First-principles data

r²SCAN predicts that MnCo3Al2(10-11) (space group #164) (3 Co termination above 3 Al) has a work function of 4.10 eV.